Computed values

Q: What does r2SCAN meta-GGA give for crystalline Mo3YN4 on amorphous ZrO2 (remark: a learned potential made the glass)?
A: The work function Φ of the detached electrode is 2.958 eV and the work per unit area to separate the interface without relaxation is 2.528 J/m².

Task: estimate the r²SCAN+rVV10 result for Al-Hf-Ta-O glass (cation ratio Al:Hf:Ta = 54:32:14) (remark: a learned potential made the glass).
Answer: harmonic cV at 500 K 0.476 kJ/(kg K) and harmonic cV at 600 K 0.497 kJ/(kg K)

Task: estimate the r2SCAN meta-GGA result for ScTiNi2Sn2 (R3m).
Answer: electronic density of states N(EF) with SO coupling 0.56 per eV per atom

Task: estimate the r²SCAN+rVV10 with HSE06 band edges result for a N dopant on a Te site in MgBe2Te3 (Cc, #9) (lattice site 4a (0.36 0.4 0.1), growth environment most favourable for its incorporation).
Answer: formation energy at the VBM for charge state 0 2.99 eV and formation energy at the VBM for charge state -1 3.08 eV

Q: What does r2SCAN meta-GGA give for TiNb2C2 (C2/c, #15)?
A: The C11 is 361 GPa, the C12 is 155 GPa, the C13 is 144 GPa, the C22 is 319 GPa, the C23 is 128 GPa and the C33 is 371 GPa.

Q: What does r²SCAN+rVV10 give for KYI4 (C2/m, #12)?
A: The average K Bader charge is 0.83 e, the average Y Bader charge is 1.99 e and the average I Bader charge is -0.70 e.

Q: What does r²SCAN+U give for NiGaO3 (P-1, #2)?
A: The Bader volume averaged over Ni sites is 7.6 Å3, the Bader volume averaged over Ga sites is 7.1 Å3 and the Bader volume averaged over O sites is 10.8 Å3.

Task: estimate the r²SCAN + SOC result for Ag2GeS3 (Cmc21).
Answer: spin splitting of the valence band 12 meV and spin-orbit-induced spin splitting in the conduction band 0.00 meV